Computed values

| crystal | space group | case | functional | remark | result | experiment |
|---|---|---|---|---|---|---|
| Al2Li2SeTe3 | C2 | - | r²SCAN+rVV10 | - | computed band gap 2.71 eV | - |
| Cl6InNdPb | P-31c | - | r²SCAN+rVV10 | - | average electron effective mass 3.60 m_0 | - |
| tetragonal AgInSe2 | - | Mg_In defect | r²SCAN+rVV10 with HSE06 band edges | - | charge-state transition level (0/−) referenced to the VBM 0.05 eV; charge-state transition level (0/−) under the CBM 0.88 eV | - |
| O7Ti2Y2 | C2/m | - | AFQMC on cohesion (against r²SCAN) | - | ΔE_coh (AFQMC − DFT) -0.07 eV/atom | - |
| GeRuTm | Pnma | - | r2SCAN meta-GGA | metallic, and in good metals electrons carry most of the heat | κel at room temperature from the Wiedemann–Franz relation 11 W m⁻¹ K⁻¹; B/G ratio 2.65; longitudinal acoustic velocity 4.47 km/s; sound velocity vT (shear mode) 2.24 km/s; Debye sound velocity vD 2.51 km/s; Debye characteristic temperature 286 K; minimum lattice thermal conductivity 0.73 W m⁻¹ K⁻¹ | - |
| Cl8Hg2Os | C2/m | - | r²SCAN+rVV10 shifted to the HSE06 gap | - | computed absorption threshold measured from the band-gap energy 0.06 eV; threshold energy for direct absorption of 10 per micrometer 2.50 eV; direct-transition absorption coefficient α(589 nm) 0.00 per μm; limiting efficiency of a 0.5-micrometre-thick solar cell based on the direct absorption spectrum 11.6 % | - |
| C49 Ge2Hf | - | under biaxial strain of -0.75% in the (001) plane | HISS | - | computed band gap 0.00 eV | unstrained Ge2Hf (Cmcm): band gap 0 eV (a metal, no gap) |
| tungstenite (S2W) | P6_3/mmc | Ta_W-O_S complex | HSE06 hybrid DFT | shallow levels aren't counted | only stable defect charge -1 e | - |
| CaFe2O4-type BaLa2O4 | - | Mg_La defect, 4c position, (x, y, z) = (0.07, 0.25, 0.89), growth chemical potentials minimizing the defect's E_form | r²SCAN with HSE06 band edges | further charges may be stable | energy of formation for net charge +1 with the electron chemical potential at the VBM 1.56 eV; energy of formation for net charge -1 with the electron chemical potential at the VBM 3.32 eV | - |
| HfO4Sn(010) surface | Cmmm | O-terminated, with HfSnO2 beneath | r2SCAN meta-GGA | - | position of filled surface states above the valence band edge 0.84 eV; direction-averaged surface stress (tensile positive) 1.0 N/m | - |
| LaO12Sc4Y3 | Pm | - | r2SCAN meta-GGA | - | lattice contribution to the thermal conductivity at room temperature, maximized over direction (Boltzmann equation, r2SCAN functional) 3.17 W m⁻¹ K⁻¹ | - |
| C8H2Cl4O4 | C2/m | under 1.5 GPa | PET-OMat-S+D3(BJ) (machine-learned potential) | - | cell volume per atom 13.0 Å³ per atom | - |
| TiW | Cmmm | - | r2SCAN meta-GGA | - | average vibrational frequency of the titanium atoms 212 1/cm; average vibrational frequency of the tungsten atoms 130 1/cm | - |
| AsKS3 | P2_1 | Vac_K (q = 0) defect, vs. pure elements, 30 atoms/cell | DFT-LDA | doubtful: it includes the strain energy of another functional's geometry | formation energy 3.67 eV | - |
| MoNiCu | P-6m2 | neutral Mo-on-Cu antisite, 36-atom cell | r2SCAN meta-GGA | - | mean outward NN displacement Δr around the defect 0.043 Å; largest displacement magnitude among host-lattice atoms 0.085 Å | - |
| Ga2MnS4 | I-42m | - | r2SCAN meta-GGA | - | in-plane (ab) electron effective mass 0.34 m_0; conduction-band effective mass along c 0.42 m_0 | - |
| MnNiS4 | C2/m | temp. 300 K | r²SCAN+rVV10 | - | median phonon MFP for thermal transport 78 nm; median heat-carrier speed 3.2 km/s; median lifetime of heat-carrying phonons 20 ps | - |
| BiKO12P4 | P2_1/c | - | r2SCAN meta-GGA | - | average electron effective mass 2.90 m_0 | - |
| AuSb2Sn | Cmmm | under 0.5 GPa | HSE06 hybrid DFT | - | frequency of the lowest Γ-point optical mode (negative values denote imaginary frequencies) 27.72 1/cm | - |
| C11H14O5 | P21 | - | r²SCAN+rVV10 | - | cell volume per atom 8.5 Å³ per atom | - |
| As4HfNi3PdTi2 | Pm | - | r2SCAN meta-GGA | - | ΔEf -0.78 eV/atom | - |
| AsCa2MgP | Cmc2_1 | - | r2SCAN meta-GGA | - | electric field gradient Vzz at Mg 0.89 ×10²¹ V/m²; η of the EFG at Mg 0.54; abs(CQ) for Mg 4.30 MHz; highest ν_NQR(Mg) 1.23 MHz; electric field gradient Vzz at As 4.56 ×10²¹ V/m²; η of the EFG at As 0.61 | - |
| trigonal BaMg2As2(0001)/trigonal CaZn2P2(0001) heterostructure | - | - | r²SCAN+rVV10 with HSE06 band edges | - | valence band offset Ev(film) − Ev(substrate) -0.406 eV; conduction band offset Ec(film) − Ec(substrate) -0.329 eV | - |
| B25C6N25 | Imm2 | - | r2SCAN meta-GGA | - | cell volume per atom 9.2 Å³ per atom | - |